According to r²SCAN, Ra2AcIrO6 [C2/m] has an absolute value of the spin moment μS at the Ir site (SOC included) of 0.79 μB and a total spin magnetic moment with spin-orbit coupling of 1.78 μB per formula unit. At the r2SCAN+rVV10 level, Na2PuSnCl8 [P2/m] shows an absolute value of the spin moment μS at the Pu site (SOC included) of 3.96 μB. At the r²SCAN level, MnPt6Zn [P4/mmm] shows an absolute value of the spin moment μS at the Mn site (SOC included) of 4.03 μB and a total spin magnetic moment with spin-orbit coupling of 4.29 μB per formula unit. According to r2SCAN+U+rVV10, RbTl2VI6 [R3] has an absolute value of the spin moment μS at the V site (SOC included) of 2.03 μB and a total spin magnetic moment with spin-orbit coupling of 2.01 μB per formula unit. According to r2SCAN+U, PuVO3 [P21/c] has an absolute value of the spin moment μS at the Pu site (SOC included) of 4.24 μB and an absolute value of the spin moment μS at the V site (SOC included) of 1.48 μB. According to r2SCAN+rVV10, La8Bi5Se [I-4] has an absolute value of the spin moment μS at the La site (SOC included) of 0.15 μB and a total spin magnetic moment with spin-orbit coupling of 3.00 μB per formula unit. According to r²SCAN, Nb6VPt [Pm-3] has an absolute value of the spin moment μS at the V site (SOC included) of 1.31 μB and a total spin magnetic moment with spin-orbit coupling of 1.50 μB per formula unit. At the r²SCAN level, Mn4Pt15Ga [P4/mmm] shows an absolute value of the spin moment μS at the Mn site (SOC included) of 4.05 μB and a total spin magnetic moment with spin-orbit coupling of 18.18 μB per formula unit. According to r2SCAN+U, FrMn2P6O18 [C2/m] has an absolute value of the spin moment μS at the Mn site (SOC included) of 3.85 μB. According to r2SCAN+U, Ra2U2O7 [Imma] has an absolute value of the spin moment μS at the U site (SOC included) of 0.82 μB. At the r²SCAN level, Cs2ReClF5 [I4mm] shows an absolute value of the spin moment μS at the Re site (SOC included) of 1.40 μB. According to r²SCAN, K2CuHgF6 [I4/m] has an absolute value of the spin moment μS at the Cu site (SOC included) of 0.76 μB and a total spin magnetic moment with spin-orbit coupling of 1.00 μB per formula unit.